Computed values

Within r2SCAN+rVV10, AgCdTeI (space group R3m, no. 160) is found to have a density-of-states mass of the electrons of 0.13 mₑ, an electron mass in the lightest direction of 0.13 mₑ, an electron mass in the heaviest direction of 0.17 mₑ, an electrons' distance to the next band at their edge of 1.31 eV, a density-of-states mass of the holes of 1.40 mₑ and a hole mass in the lightest direction of 0.55 mₑ.
KAg3Se2 (space group C2/m, no. 12) was studied in r2SCAN+rVV10, where its density equals 6.15 g/cm³, its energy above competing phases equals -4 meV/atom and its cohesive energy equals 3.14 eV/atom.